Calculations on Y3Pd8Zn (space group R3m) with r2SCAN meta-GGA yield a states at the Fermi level of 0.40 per eV per atom.